First-principles data

r²SCAN and HSE06 run on trigonal BaCuTeO6 (space group P312, #149) finished: highest infrared-active longitudinal optical mode frequency = 686 cm^-1
r²SCAN+rVV10 shifted to the HSE06 gap run on KCaBr3 (space group Pnma) finished: absorption threshold for vertical transitions at α = 1 μm⁻¹ = 6.02 eV, computed absorption edge offset above E_g = 0.04 eV, absorption threshold for vertical transitions at α = 10 μm⁻¹ = 6.44 eV, direct absorption coefficient at 589 nm = 0.00 per μm, ideal solar cell efficiency for a 0.5 μm thick absorber with direct absorption only = 0.0 %
r²SCAN run on witherite (BaCO3) (space group Pnma, #62) finished: hole effective mass along the b axis = 1.9 m_e, hole effective mass along [001] = 3.3 m_e
r²SCAN run on monoclinic Zr2FeP (space group P2_1/m, #11) finished: D(E_F) = 0.52 per eV per atom
r²SCAN run on orthorhombic Cd2ZnSe2S (space group Imm2, #44) finished: net magnetic moment μ = 0.0 Bohr magnetons per atom
r²SCAN run on trigonal Fr2PtF6 (space group P-3m1, #164) finished: EFG tensor eigenvalue V_zz for Fr = 6.45 ×10²¹ V/m², Fr-site field-gradient asymmetry parameter = 0.00, EFG tensor eigenvalue V_zz for F = 21.4 ×10²¹ V/m², F-site field-gradient asymmetry parameter = 0.04
r²SCAN+U run on tetragonal AlCrGeO6 (space group P4_2nm, #102) finished: computed E_gap = 0.0 eV
r²SCAN run on tetragonal GaHfSe (space group P4/nmm, #129) finished: average QTAIM atomic volume of Ga = 18.9 Å3, average QTAIM atomic volume of Hf = 14.2 Å3, average QTAIM atomic volume of Se = 23.5 Å3